Simulation summary

Q: What does r2SCAN+rVV10 give for CoGe2(110) with a PtSi(100) overlayer?
A: The W_sep is 2.97 J/m2, the d_min (film–substrate) is 2.25 Å and the contact potential difference is 0.38 eV.

Q: What does LDA give for cubic GaPdTiLi (space group F-43m)?
A: The directionally averaged hole effective mass (harmonic mean) is 1.056 m0.

Q: What does r2SCAN give for orthorhombic InNbSb (space group Fddd)?
A: The interband contribution to ε2 at 0.5 eV is 36, the interband contribution to ε2 at 0.75 eV is 29, the interband contribution to ε2 at 1 eV is 26, the interband contribution to ε2 at 1.25 eV is 23, the interband contribution to ε2 at 1.5 eV is 18 and the interband contribution to ε2 at 2 eV is 25.

Task: estimate the r2SCAN+rVV10 result for monoclinic C6H3ClN2O4 (space group P21/c).
Answer: 2p orbital population per N atom (occupied states) 1.9, barycentre of the filled part of the N 2p band referenced to the valence band edge Ev -7.69 eV, 3p orbital population per Cl atom (occupied states) 5.0 and barycentre of the filled part of the Cl 3p band referenced to the valence band edge Ev -2.51 eV

Q: What does r2SCAN+U+rVV10 give for monoclinic FeCaKBr5 (space group C2/c)?
A: The critical temperature for antiferromagnetic order is 1.4 K, the magnetic ordering temperature in the mean-field approximation is 2.2 K, the asymptotic Curie temperature is -2.4 K, the energy span of the magnon dispersion is 0.33 meV, the largest spin-wave velocity is 0.22 km s⁻¹ and the min. magnon speed is 0.05 km s⁻¹.

Task: estimate the vdW-DF3-opt1 result for triclinic Al2AgCuTe4 (space group P1) (remark: doubtful: it includes the strain energy of another functional's geometry).
Answer: E_f -0.25 eV/atom

Q: What does a dielectric-dependent hybrid+SOC give for the CaTiO3–Pb0.5Ba0.5TiO3 heterointerface on SrTiO3(001)?
A: The barrier height for holes going from CaTiO3 to Pb0.5Ba0.5TiO3 is -0.983 eV, the computed energy gap of CaTiO3 is 3.834 eV and the computed energy gap of Pb0.5Ba0.5TiO3 is 2.465 eV.

Task: estimate the HSE06 result for trigonal TiLiCsCl6 (space group P312).
Answer: computed minimum direct band gap 3.69 eV and computed fundamental gap including spin–orbit effects 3.66 eV

Q: What does r2SCAN+rVV10 give for NbRuSb(110) with a cubic CdSe(110) overlayer?
A: The W_sep is 1.66 J/m2, the d_min (film–substrate) is 2.56 Å and the interface dipole barrier is 0.11 eV.

Task: estimate the r2SCAN result for trigonal Cd2CaP2 (space group P-3m1).
Answer: cV(298 K) 0.358 J/(g K)

Q: What does r2SCAN give for orthorhombic ZnAu2Ag (space group Cmmm)?
A: The unscreened Drude plasma energy is 7.99 eV, the minimum unscreened ħω_p over polarizations is 7.51 eV, the plasmonic figure of merit −ε′/ε″ at 633 nm is 2.3, the solar absorptivity of the opaque material is 19 %, the light transmittance τv of a 10 nm layer is 42 % and the spectral width of the indefinite-permittivity range is 0.00 eV.

Q: What does MACE-MPA-0 (machine-learned potential) give for a substitutional cobalt impurity at the nickel site in tetragonal GaNi2Sc3 (space group P4/mmm) (site fraction 1/8)?
A: The substitution energy E_sub is 0.26 eV.

Q: What does r2SCAN+rVV10 give for a (0001)-oriented surface of rhombohedral WLa6O12 (space group R-3)?
A: The surface ionization potential (IP) is 5.55 eV.

Task: estimate the r2SCAN+rVV10 result for tetragonal CsBrF (space group I4/mmm).
Answer: avg. Bader charge (Cs) 0.89 e, avg. Bader charge (Br) -0.08 e and avg. Bader charge (F) -0.81 e

Q: What does r2SCAN give for orthorhombic BaAl2O6Te (space group P212121)?
A: The crystallographic density Dx is 4.26 g/cm^3, the ΔE vs. competing phases is 39 meV per atom and the atomization energy per atom is 5.52 eV/atom.

Q: What does Boltzmann equation in the hybrid HSE06 give for YAl2N3 (space group Cmc21)?
A: The off-diagonal share of the lattice thermal conductivity at room temperature in an HSE06 BTE calculation is 1.30 %, the κL,max/κL,min at room temperature (HSE06, BTE) is 1.37, the lattice contribution to the thermal conductivity at room temperature, minimized over direction (Boltzmann equation, HSE06 hybrid functional) is 16.09 W m-1 K-1, the mode-averaged phonon linewidth normalized by frequency at room temperature with the HSE06 hybrid functional is 0.8 % and the direction-averaged lattice thermal conductivity κ_lat at room temperature from the HSE06 phonon BTE is 18.79 W m-1 K-1.